Simulation summary

| Crystal | Symmetry | Method | Energy of formation [eV per atom] |
|---|---|---|---|
| monoclinic BaTe4O9 | C2/c, No. 15 | PBE | -1.3 |